Computed values

Cu$_2$HgGeTeSSe$_2$ (P1, No. 1) was studied in GGA-PBEsol, where its volume of the conventional unit cell equals 184.8 Å³, its number of atoms in the cell equals 8 and its volume per atom equals 23.11 Å³.
Within PBE+D3(BJ), WReS$_2$Se$_2$ (P3m1, No. 156) is found to have a unit cell volume (Z = 2) of 218.6 Å³ and a volume per atom of 18.22 Å³.
Ho$_6$WO$_{12}$ (R$\bar{3}$, No. 148) was studied in HSE06 hybrid DFT, where its volume of the conventional unit cell (hexagonal axes, 57 atoms) equals 754.1 Å³ and its volume per atom equals 13.23 Å³.
HfW8 (I4/mmm) was studied in r2SCAN meta-GGA, where its unit-cell volume (Z = 2) equals 293.9 Å³.
1T-chromium ditelluride (P$\bar{3}$m1, No. 164) was studied in r2SCAN+D4, where its cell volume equals 78.21 Å³, its number of atoms in the cell equals 3 and its volume per atom equals 26.07 Å³.
Within HSE06 hybrid DFT, Ag$_9$Al$_5$Zn (R3, No. 146) is found to have a cell volume (hexagonal axes) of 821.6 Å³ and a number of formula units Z of 3.
LiO2 (C2/m) was studied in r2SCAN+rVV10, where its unit-cell volume equals 129.2 Å³ and its number of formula units Z equals 4.
SrCaCu$_4$Si$_4$ (Cmmm, No. 65) was studied in PET-OMAD-S (machine-learned potential), where its volume of the unit cell equals 325.8 Å³ and its number of formula units Z equals 2.